First-principles data

Formula & Space group & Functional & Remark & Total spin moment [μB per formula unit] \\
\hline
MgCsAs & P4/nmm & optB86b-vdW & - & 0.00 \\
CdHo5IO12 & P1 & PBE & 4f moments left out & 0.00 \\
Ga2Mg2Te5 & P-3m1 & rev-vdW-DF2 & - & 0.00 \\
Ca4FeNi2C5 & C2/m & r2SCAN+rVV10 & - & 0.00 \\